DFT results

1. Ag₂PbSe₂ in P-3m1, trigonal: revTPSS volume of the conventional unit cell 120.9 Å³, number of formula units Z 1, volume per atom 24.17 Å³
2. Co₄Fe₈Ba₃K₃As₁₂ in Cmmm, orthorhombic: r²SCAN volume of the conventional unit cell 1265 Å³, number of atoms in the cell 60
3. Al₂Ga₃P₅ in R3m, rhombohedral: GFN1-xTB (tight binding) volume of the conventional unit cell (hexagonal axes) 660.6 Å³, number of atoms in the cell 30
4. Na₃NO₄ (trisodium orthonitrate) in Cm, monoclinic: r²SCAN volume of the conventional unit cell (Z = 2) 185.6 Å³
5. ScRhGe in P4/nmm: r²SCAN volume of the conventional unit cell (Z = 2) 104.2 Å³, volume per atom 17.36 Å³
6. C₂₁H₁₅BrN₂S in P-1, triclinic: r2SCAN+rVV10 volume of the conventional unit cell (Z = 2) 836.8 Å³, volume per atom 10.46 Å³
7. In2Te in C2/m: r²SCAN (remark: doubtful) volume of the conventional unit cell 369.1 Å³, number of formula units Z 4
8. Mo₂TaS₆ in Cmcm, orthorhombic: r²SCAN volume of the conventional unit cell (36 atoms) 698.0 Å³
9. PtTiSi in Pnma, orthorhombic: GGA-PBEsol volume of the conventional unit cell 174.5 Å³, number of atoms in the cell 12
10. Al₂Zn₂Se₅ in P2₁, monoclinic: r²SCAN volume of the conventional unit cell 434.3 Å³, number of formula units Z 2, volume per atom 24.13 Å³
11. NaBa2IO6 in Fm-3m: r²SCAN volume of the conventional unit cell (40 atoms) 581.2 Å³
12. In₄BaSe₇ in Pc, monoclinic: HSEsol volume of the conventional unit cell (24 atoms) 723.4 Å³, volume per atom 30.14 Å³